Calculated properties

| compound | symmetry | system | method | remark | result | observed |
|---|---|---|---|---|---|---|
| dhcp aluminum | - | biaxially strained by +2.25% in the (0001) plane | EAM (force field) | - | lowest zone-center optical phonon frequency (negative if imaginary) 80.78 cm^-1 | - |
| Ga2Si2O7 | C2/m | - | SevenNet-0 (machine-learned potential) | - | lowest zone-center optical phonon frequency (negative if imaginary) 80.55 cm^-1 | - |
| Bi2AuNi | P-3m1, No. 164 | using the NiAuSn2 cell parameters | DFT (r2SCAN) | doubtful: differences from other cells or methods may come from unequal k-meshes, smearings or other settings | lowest zone-center optical phonon frequency (negative if imaginary) 106.1 cm^-1 | - |
| ordered Mg0.5Zn0.5Se | Pmma, No. 51 | - | DFT (r2SCAN) | - | lowest zone-center optical phonon frequency (negative if imaginary) 36.41 cm^-1; lattice thermal conductivity at 300 K, averaged over x, y and z 3.550 W/(m·K); directionally averaged lattice thermal conductivity at 300 K without isotope scattering 3.632 W/(m·K) | - |
| InPS3 | C2/m | - | HSE06+D3(BJ) | - | lowest zone-center optical phonon frequency (negative if imaginary) -261.8 cm^-1 | - |
| zinc-blende aluminum phosphide | F-43m, No. 216 | +2% uniaxial deformation along [110] | DFT-PBEsol | - | lowest zone-center optical phonon frequency (negative if imaginary) 428.0 cm^-1; lattice thermal conductivity at 300 K, averaged over x, y and z 84.66 W/(m·K); directionally averaged lattice thermal conductivity at 300 K without isotope scattering 84.66 W/(m·K) | unstrained AlP (cubic, F-43m): thermal conductivity = 92 W/(m K) |
| WLuSr2O6 | C2/m, No. 12 | +6.75% [100]/[010] shear strain | DFT (r2SCAN) | - | lowest zone-center optical phonon frequency (negative if imaginary) 65.34 cm^-1 | - |
| Cs2UO2Cl4 (dicesium uranyl tetrachloride) | C2/m, No. 12 | +2.25% biaxial (001) strain at constant perpendicular cell length | DFT-PBEsol | - | lowest zone-center optical phonon frequency (negative if imaginary) 29.41 cm^-1; ε∞ (isotropic average) 2.884; long-wavelength index of refraction (isotropic average) 1.698 | unstrained Cs2UO2Cl4 (C2/m): refractive index = 1.695 (at 589 nm, greatest principal value) |
| wurtzite BP | P63mc | -1.2% uniaxial strain along [0001] | SOGGA11 | - | lowest zone-center optical phonon frequency (negative if imaginary) 196.9 cm^-1; ε∞ (isotropic average) 9.498; long-wavelength index of refraction (isotropic average) 3.082; birefringence Δn (ne − no) 0.056 | unstrained BP (F-43m): refractive index = 3.25 (at 589 nm); unstrained BP (zinc-blende, F-43m): electronic permittivity = 8.2 |
| AuBaO2 | P63/mmc, No. 194 | - | hybrid DFT (HSE06) | doubtful: the run may have ended in a false, metastable or unconverged electronic or spin state | lowest zone-center optical phonon frequency (negative if imaginary) -536.8 cm^-1 | - |
| LaLiSe2 | R-3m, No. 166 | - | AM05 | - | lowest zone-center optical phonon frequency (negative if imaginary) 123.8 cm^-1 | - |
| CsCl-type PdLi | Pm-3m, No. 221 | +3% biaxial (111) strain at constant perpendicular cell length | DFT (LDA) | - | lowest zone-center optical phonon frequency (negative if imaginary) 361.7 cm^-1 | - |